Simulation summary

At the r²SCAN with HSE06 band edges level, Mg vacancy in Sr2MgH6 (P-3m1) (in equilibrium with the phases into which the crystal would decompose) (remark: further charges may be stable) shows a midgap formation energy of 2.46 eV. At the r²SCAN+rVV10 with HSE06 band edges level, substitutional N on the Te site in hexagonal TeZn (P6$_3$mc) (optimal growth conditions for forming the defect) shows a midgap formation energy of 1.54 eV. At the r²SCAN with HSE06 band edges level, substitutional Si on the Al site in Ca$_2$Al$_2$O$_5$ (calcium aluminum oxide) (Ima2) (Wyckoff position 4b at (0.25, 0.57, 0.04), most favourable chemical potential limit for the defect) shows a midgap formation energy of -0.08 eV. At the r²SCAN with HSE06 band edges level, substitutional P on the S site in rock-salt MgS (optimal growth conditions for forming the defect) shows a midgap formation energy of 0.96 eV. According to r²SCAN+rVV10 with HSE06 band edges, substitutional Co on the Sn site in CdCu$_2$SSnTe$_3$ (Cm) (optimal growth conditions for forming the defect) (remark: further charges may be stable) has a midgap formation energy of 1.08 eV. According to r²SCAN+rVV10 with HSE06 band edges, a vacant Te site in MgZn$_2$Te$_3$ (magnesium zinc telluride) (Cc) (Wyckoff site 4a, (x, y, z) = (0.37, 0.24, 0.63), atomic chemical potentials minimizing the defect formation energy) (remark: further charges may be stable) has a midgap formation energy of 2.64 eV. According to r²SCAN with HSE06 band edges, a vacant Si site in ordered Ge$_{0.125}$Si$_{0.875}$ (P$\bar{4}$3m) (3c site (0, 0.5, 0.5), most favorable growth conditions for this defect) (remark: further charges may be stable) has a midgap formation energy of 4.07 eV. According to r²SCAN+rVV10 with HSE06 band edges, substitutional Y on the Cd site in CdInSbTe (R3m) (optimal growth conditions for forming the defect) has a midgap formation energy of 1.18 eV. At the r²SCAN with HSE06 band edges level, a vacant Ba site in AlBBaF$_2$O$_3$ (P$\bar{6}$2c) (optimal growth conditions for forming the defect) shows a midgap formation energy of 0.51 eV. According to r²SCAN+rVV10 with HSE06 band edges, Se on Br's site in CuHgSeBr (Pmma) (site 2e at 0.25 0 0.49, in equilibrium with the phases into which the crystal would decompose) (remark: further charges may be stable) has a midgap formation energy of 0.68 eV. At the r²SCAN with HSE06 band edges level, a vacant Y site in GeO$_8$Y$_4$ (Pnma) (4c site (0.22, 0.25, 0.03), most favorable growth conditions for this defect) shows a midgap formation energy of 2.47 eV. At the r²SCAN with HSE06 band edges level, a vacant Ge site in B20 GeRu (optimal growth conditions for forming the defect) shows a midgap formation energy of 1.75 eV. At the r²SCAN with HSE06 band edges level, O vacancy in BiVO4 (Pbcn) (site 8d at 0.15 0.31 0.04, in the growth that favours it most) (remark: further charges may be stable) shows a midgap formation energy of -0.63 eV. According to r²SCAN with HSE06 band edges, substitutional La on the Sr site in AgFSSr (P4/nmm) (optimal growth conditions for forming the defect) (remark: further charges may be stable; The perfect crystal gains by a distortion that a defect or a carrier set off in another calculation, so it is probably unstable at 0 K, and these numbers are for the undistorted form) has a midgap formation energy of 0.18 eV. According to r²SCAN+rVV10 with HSE06 band edges, substitutional As on the Se site in beta-GaSe (P6$_3$/mmc) (optimal growth conditions for forming the defect) has a midgap formation energy of 0.45 eV. According to r²SCAN+rVV10 with HSE06 band edges, antisite S on the Cd sublattice in ordered CdSe$_{0.5}$S$_{0.5}$ (P3m1) (1b site (1/3, 2/3, 0.48), under the growth conditions most favorable for the defect) has a midgap formation energy of 2.06 eV.